compound & symmetry & functional & result \\
\hline
W$_2$B(101) (CuAl2 type)/Au(001) interface & - & r2SCAN+rVV10 & ideal work of separation (W$_{sep}$) 3.54 J/m2; work of adhesion (limited to the metal's work of cohesion) 2.79 J/m2; angle of contact 0 deg; interface spacing 1.96 Å \\
Cs2Ce2SnS6 & C2/m & r2SCAN+rVV10 & E$_{hull}$ 89 meV atom⁻¹; cohesive energy E$_c$ 4.57 eV/atom; crystal density 4.00 g/cc; formation energy per atom including spin-orbit coupling -1.643 eV/atom \\
hexagonal YPt$_2$Ga$_3$ & #191 & r²SCAN & imaginary part of the interband dielectric function at 0.5 eV 86; imaginary part of the interband dielectric function at 0.75 eV 38; imaginary part of the interband dielectric function at 1 eV 25; imaginary part of the interband dielectric function at 1.25 eV 12; imaginary part of the interband dielectric function at 1.5 eV 12; imaginary part of the interband dielectric function at 2 eV 11 \\
hexagonal Rb$_6$HgSe$_4$ & #186 & r2SCAN+rVV10 & d$_{NN}$(Hg–Se) 2.73 Å; d$_{NN}$(Rb–Se) 3.35 Å \\
trigonal Th$_2$CmO$_6$ & #164 & r²SCAN & spin polarisation of the current 100 % \\
NiO2 & P63mc & r2SCAN and r2SCAN+U and r2SCAN+U+rVV10 & refractive index for light polarized perpendicular to the c axis 3.646; n (E ∥ c) 2.091 \\
rhombohedral Mg$_2$HfSnO$_6$ & #146 & r²SCAN & high-frequency relative permittivity 3.75; ε$_0$ − ε$_∞$ 9.46; index of refraction 1.94; birefringence magnitude 0.019; normal-incidence reflectivity from ε$_∞$ 0.102; clamped-ion polarisability 12.8 Å³ per formula unit \\
Ta2VB4 & Immm & r²SCAN & real part of the dielectric function at 633 nm 2.0; imaginary part of the dielectric function at 633 nm 19 \\
orthorhombic ScTi$_5$Ru$_6$ & #71 & r²SCAN & V$_{zz}$(Sc) 0.23 ×10²¹ V/m²; asymmetry parameter of the electric field gradient at Sc 0.85; size of the Sc NMR quadrupolar coupling C$_Q$ 1.21 MHz; Sc NQR frequency ν$_{NQR}$ (highest line) 0.240 MHz \\
Re2FeB & P63/mmc & r²SCAN & average volume per atom 12.1 Å³ per atom \\
tetragonal Pt$_5$CdSb & #123 & r²SCAN & real part of the dielectric function at 633 nm -12; imaginary part of the dielectric function at 633 nm 31 \\
orthorhombic YPd$_5$Si$_2$ & #71 & r²SCAN & imaginary part of the interband dielectric function at 3 eV 9.5; imaginary part of the interband dielectric function at 5 eV 5.9 \\